Calculated properties

Compound  Symmetry  Case  Functional  Result
BaCoNiAs2  I-4m2, tetragonal  -  r²SCAN  energy above the hull (EAH) 0.0 meV/atom; E_coh 4.13 eV/atom; total DOS at the Fermi energy 0.64 per eV per atom; γ_band 7.55 mJ/(mol K²); density 6.74 g cm⁻³
Mn2CrAl  Fm-3m, cubic  -  r²SCAN  energy above the hull (EAH) 0.0 meV/atom; E_coh 3.56 eV/atom; total DOS at the Fermi energy 0.70 per eV per atom; γ_band 6.64 mJ/(mol K²); density 5.42 g cm⁻³
Pd3Au4Bi  Immm  -  r²SCAN  energy above the hull (EAH) 87 meV/atom; E_coh 3.60 eV/atom; total DOS at the Fermi energy 0.45 per eV per atom; γ_band 8.56 mJ/(mol K²); density 15.42 g cm⁻³; formation enthalpy with spin-orbit coupling -0.037 eV/atom
FeSeS  Pmn21, orthorhombic  -  r2SCAN+rVV10, quasi-harmonic to first order, at constant pressure, with the electrons' part, if any  CP (r²SCAN, T = 300 K) 65.4 J/(mol K)
Hf6NiAl2  P-62m, hexagonal  -  r2SCAN+DMFT at 600 K with a fixed double counting  percentage of magnetic-ion-derived states at the poorer edge of the DMFT gap Eg, reported as 0 if Eg is zero or set by a wide band 0.00 %; electronic heat capacity coefficient by DMFT 19.26 mJ/(mol K²)
Mg5In  P-62m  -  r²SCAN  energy above the hull (EAH) 17 meV/atom; E_coh 1.88 eV/atom; total DOS at the Fermi energy 0.46 per eV per atom; γ_band 6.54 mJ/(mol K²); density 2.91 g cm⁻³
Ir2Ni  P-3m1, trigonal  uniaxial [11-20] strain of +1%  PBEsol+DMFT  Sommerfeld coefficient γ 10.701 mJ/(mol K²)
Ti2MnGa  P4/mmm  -  r²SCAN  E_coh 4.23 eV/atom; total DOS at the Fermi energy 0.29 per eV per atom; γ_band 2.72 mJ/(mol K²); density 6.44 g cm⁻³